DFT results

YCe₂K₃O₆ (C2/m) by r2SCAN+U → volume of the unit cell (Z = 2) 416.2 Å³
Ir₃WSi₄ (Cm) by r2SCAN meta-GGA → unit cell volume 459.2 Å³, number of atoms in the cell 32, volume per atom 14.35 Å³
AuCu3-type Ga₃Lu by DFT-LDA → volume of the unit cell 68.23 Å³, number of formula units Z 1
HfAg₂Tl₂Se₄ (C2/m) by r2SCAN+rVV10 → volume of the unit cell 445.3 Å³, number of formula units Z 2
Al₄In₂N₅As (Cm) by SOGGA11 → cell volume 327.6 Å³, number of formula units Z 2
La₄GePTe₂ (Cmmm) by r2SCAN meta-GGA → conventional cell volume 510.1 Å³, number of atoms in the cell 16
Ru₃V₅ (P4/mmm) by HSE06 hybrid DFT → unit cell volume (8 atoms) 104.2 Å³
La₃SbO₃ (C2/m) by r2SCANh → conventional cell volume 619.9 Å³, number of formula units Z 4
Na2LiTlCl6 (R3) by r2SCAN+rVV10 → unit cell volume (hexagonal axes, Z = 3) 741.9 Å³
rock-salt NaF by PET-MAD-S 1.6+D3(BJ) (machine-learned potential) → unit cell volume (8 atoms) 95.13 Å³, volume per atom 11.89 Å³
TaNbPt2 (C2/m) by vdW-DF2 → unit cell volume 283.5 Å³, number of formula units Z 4
Pt₄LiCs₇Br₈Cl₁₆ (P2) by HSEsol → volume of the conventional unit cell (36 atoms) 1113 Å³
Sn₂Sr₃GeF₁₈ (R32) by r2SCAN meta-GGA → volume of the unit cell (hexagonal axes, Z = 3) 1169 Å³
ZnCd₃Se₃S (Pm) by Stillinger-Weber (force field) → unit-cell volume 205.2 Å³, number of atoms in the cell 8, volume per atom 25.65 Å³
Al₃Ni₂ (I4/mmm) by r2SCAN meta-GGA → unit cell volume (10 atoms) 124.7 Å³
NiSbTe (P3m1) by DFT (PBE) → unit cell volume (Z = 1) 69.12 Å³
Ca2La2O5 (C2/m) by r2SCAN meta-GGA → unit cell volume (18 atoms) 305.3 Å³, volume per atom 16.96 Å³
Li2PbGeTe3Se (Cm) by r2SCAN meta-GGA → volume of the unit cell (16 atoms) 478.3 Å³
BaCa5Mg6 (Cmmm) by r2SCAN meta-GGA → volume of the unit cell 792.0 Å³, number of atoms in the cell 24
gamma-FeLiO₂ by r2SCAN+U → conventional cell volume (16 atoms) 143.2 Å³
In₂AlScO₆ (Cm) by MACE-MPA-0 (machine-learned potential) (remark: doubtful: this method may have relaxed the cell to another structure than the given one) → unit cell volume 259.6 Å³, number of formula units Z 2
Co₃SCl₄ (I2₁2₁2₁) by r2SCAN+U → cell volume (Z = 4) 915.5 Å³, volume per atom 28.61 Å³
K6CdTl6Pb6 (R-3) by r2SCAN meta-GGA → volume of the unit cell (hexagonal axes) 2071 Å³, number of atoms in the cell 57, volume per atom 36.33 Å³
CdMg₂O₃ (Immm) by DFT (PBEsol) → unit-cell volume (Z = 2) 128.9 Å³
Hg₂Sn₂STe₂Se (Pm) by vdW-DF2 (remark: doubtful: it relaxed to a cell whose proportions differ from the given one's by over 8%) → unit-cell volume (8 atoms) 266.0 Å³
CoReS4 (Cmmm) by PET-OMat-S (machine-learned potential) → volume of the unit cell 203.8 Å³, number of atoms in the cell 12, volume per atom 16.98 Å³
Zr₃YN₄ (Pm3̄m) by r2SCAN meta-GGA → volume of the conventional unit cell (Z = 1) 100.7 Å³
w-BAs by DFT (PBEsol) → volume of the conventional unit cell (Z = 2) 54.45 Å³, volume per atom 13.61 Å³
BaI2 (Fm-3m) by r2SCANh → volume of the unit cell (12 atoms) 575.6 Å³, volume per atom 47.97 Å³
CrLiSiO₄ (Imma) by r2SCAN+U → volume of the unit cell (Z = 4) 256.8 Å³
Hg₄Se₃S (Amm2) by MACE-MPA-0 (machine-learned potential) → unit cell volume 507.0 Å³, number of formula units Z 2
ZrTi₃C₄ (Cmmm) by DFT (PBEsol) → unit cell volume 170.3 Å³, number of formula units Z 2